Crystal & Symmetry & Method & Result & experiment \\
\hline
RbMgAuS2 & Cmme, orthorhombic & r²SCAN+rVV10 & m_e* along c 0.37 m_0; electron effective mass along [010] 0.47 m_0; electron effective mass along a 0.48 m_0 & - \\
Ba3CoRu2O9 & Cmcm & r²SCAN+U & electron effective mass along a 9.8 m_0 & - \\
YCoS3 & Pnma & r²SCAN & electron effective mass along [010] 0.89 m_0; m_e* along c 0.95 m_0; electron effective mass along a 1.7 m_0 & - \\
ErOF & R-3m, rhombohedral & r²SCAN & effective mass of electrons in the (001) plane 0.92 m_0 & - \\
GaSe & C2/m, monoclinic & r²SCAN+rVV10 & electron effective mass along [010] 0.18 m_0; m_e* at 10° from the (100) plane normal 0.24 m_0; electron effective mass at 10° from the c axis 0.40 m_0 & GaSe (phase not stated): electron mass 0.5 m_e (in the basal plane, indirect-gap conduction band minimum) \\
Tl2Ag2PaSe4 & C2/m, monoclinic & r²SCAN+rVV10 & m_e* at 13° from the (100) plane normal 0.27 m_0; electron effective mass along [010] 0.30 m_0; electron effective mass at 13° from the c axis 0.54 m_0 & - \\
CuNiSbS3 & P2_12_12_1, orthorhombic & r²SCAN & m_e* along c 0.71 m_0; electron effective mass along a 0.82 m_0; electron effective mass along [010] 1.0 m_0 & - \\
CsCrH4 & C2/m, monoclinic & r²SCAN & electron effective mass at 24° from the c axis 0.71 m_0; electron effective mass at 16° from [101] 2.2 m_0; electron effective mass along [010] 3.1 m_0 & - \\
K3Re2OBr10 & I422, tetragonal & r²SCAN+rVV10 & effective mass of electrons in the (001) plane 33 m_0; m_e* along c 5.1 m_0 & - \\
RbSb(AsO4)2 & P-3, trigonal & r²SCAN & effective mass of electrons in the (001) plane 0.55 m_0; m_e* along c 0.95 m_0 & - \\
K3NaPt2O6 & C2/m, monoclinic & r²SCAN & conduction-band effective mass at 20° from the a axis 1.5 m_0; electron effective mass along [010] 2.5 m_0; m_e* (20° from c*) 10 m_0 & - \\
CuRhSnSe4 & Imma & r²SCAN & electron effective mass along a 0.33 m_0; m_e* along c 0.35 m_0; electron effective mass along [010] 0.44 m_0 & - \\
RbBa2Cr2F11 & I4/mmm, tetragonal & r²SCAN+U & effective mass of electrons in the (001) plane 7.8 m_0; m_e* along c 3.1 m_0 & - \\
CaIrCl6 & C2/m, monoclinic & r²SCAN+rVV10 & conduction-band effective mass at 5° from the a axis 9.8 m_0; m_e* (5° from c*) 43 m_0; electron effective mass along [010] 47 m_0 & - \\
RbYS4 & P4/nbm, tetragonal & r²SCAN & effective mass of electrons in the (001) plane 0.44 m_0; m_e* along c 4.5 m_0 & - \\
Cs2Hg2Te2S & C2/m, monoclinic & r²SCAN+rVV10 & electron effective mass along [010] 0.17 m_0; m_e* at 14° from the (100) plane normal 0.36 m_0; electron effective mass at 14° from the c axis 2.9 m_0 & - \\
ordered TlTe0.5S1.5 & Pnma, orthorhombic & r²SCAN+rVV10 & m_e* along c 0.25 m_0; electron effective mass along [010] 0.93 m_0; electron effective mass along a 3.0 m_0 & - \\
BiCrO4F & C2/m, monoclinic & r²SCAN & electron effective mass at 6° from [10−1] 1.5 m_0; electron effective mass along [010] 4.0 m_0; m_e* (24° from c*) 4.3 m_0 & - \\
Rb2TeO4 & C2/m, monoclinic & r²SCAN & electron effective mass at 14° from [101] 0.60 m_0; electron effective mass along [010] 0.63 m_0; electron effective mass at 16° from [10−1] 0.64 m_0 & - \\
C14H16F3NO2 & P-1, triclinic & r²SCAN+rVV10 & electron effective mass at 4° from [1−10] 4.4 m_0; electron effective mass at 19° from [110] 9.0 m_0 & - \\
BiCu2InSe4 & I-42m, tetragonal & r²SCAN+rVV10 & effective mass of electrons in the (001) plane 0.47 m_0; m_e* along c 3.4 m_0 & - \\
Ti2VO6 & P4_2/mnm, tetragonal & r²SCAN+U & effective mass of electrons in the (001) plane 4.4 m_0; m_e* along c 4.5 m_0 & - \\
Rb2CeBiSe4 & P2/m & r²SCAN+rVV10 & electron effective mass along [010] 0.19 m_0; m_e* at 6° from the (100) plane normal 0.65 m_0; electron effective mass at 6° from the c axis 1.5 m_0 & - \\
Na2PdO2 & Cmc2_1, orthorhombic & r²SCAN & electron effective mass along a 0.72 m_0; electron effective mass along [010] 5.2 m_0; m_e* along c 8.3 m_0 & - \\